Computed values

Q: What does r2SCAN give for MoZn (I4/mmm)?
A: The wavelength at the reflectance minimum is 400 nm and the dip reflectivity R_dip is 49 %.

Task: estimate the r2SCAN result for Ba2SrPd2 (No. 71).
Answer: wavelength at the reflectance minimum 550 nm and dip reflectivity R_dip 40 %

Q: What does r2SCAN give for ScMg2Ag (No. 216)?
A: The wavelength at the reflectance minimum is 480 nm and the dip reflectivity R_dip is 42 %.

Q: What does r2SCAN give for Ta2GaC (No. 166)?
A: The wavelength at the reflectance minimum is 430 nm and the dip reflectivity R_dip is 44 %.

Q: What does r2SCAN give for MgAl3 (No. 221)?
A: The wavelength at the reflectance minimum is 740 nm and the dip reflectivity R_dip is 69 %.

Q: What does r2SCAN give for SrRuRhB2 (No. 119)?
A: The wavelength at the reflectance minimum is 460 nm and the dip reflectivity R_dip is 30 %.

Task: estimate the r2SCAN result for Y3PdAl3Sn2 (P-62m).
Answer: wavelength at the reflectance minimum 570 nm and dip reflectivity R_dip 48 %

Q: What does r2SCAN give for Li2ZnGa (No. 216)?
A: The wavelength at the reflectance minimum is 520 nm and the dip reflectivity R_dip is 5 %.